rVV10 run on monoclinic Bi2GaSbTe6 in Pm, no. 6 finished: unit-cell volume (Z = 1) = 338.9 Å³, volume per atom = 33.89 Å³
SevenNet-l3i5 (machine-learned potential) run on tetragonal GeSi6SnSr4Zn8 in I-42m, no. 121 finished: unit-cell volume = 809.2 Å³, number of formula units Z = 2
LDA run on orthorhombic magnesium zinc oxide (MgZnO2) in Pmc21, no. 26 finished: unit-cell volume = 91.92 Å³, number of formula units Z = 2
r2SCAN run on half-Heusler LiMgBi in F-43m finished: unit-cell volume (12 atoms) = 312.6 Å³, volume per atom = 26.05 Å³
r2SCAN+SOC run on Rh2CuGa in Fm-3m finished: unit-cell volume = 209.1 Å³, number of formula units Z = 4, volume per atom = 13.07 Å³
MACE-MPA-0 (machine-learned potential) run on Ti3Ni3Cd2Si in Amm2 finished: unit-cell volume = 268.5 Å³, number of atoms in the cell = 18
r2SCAN+rVV10 run on rhombohedral bismuth thallium selenide (BiTlSe3) in R3m, no. 160 finished: unit-cell volume (hexagonal axes, Z = 3) = 417.6 Å³, volume per atom = 27.84 Å³
r2SCAN run on rhombohedral aluminium telluride (Al2Te3) in R-3c, no. 167 finished: unit-cell volume (hexagonal axes, 30 atoms) = 810.4 Å³
MACE-MPA-0 (machine-learned potential) run on cubic W-Tc compound W3Tc in Pm-3n, no. 223 finished: unit-cell volume (Z = 2) = 123.2 Å³
PBEsol run on rhombohedral MgS2Se2Zn3 in R3m, no. 160 finished: unit-cell volume (hexagonal axes) = 419.5 Å³, number of formula units Z = 3
PET-MAD-S 1.6 (machine-learned potential) run on triclinic Al5Ga3N4P4 in P1, no. 1 finished: unit-cell volume = 240.3 Å³, number of formula units Z = 1
PBE run on tetragonal silver boride (Ag2B) in P42/mnm, no. 136 finished: unit-cell volume (Z = 2) = 94.65 Å³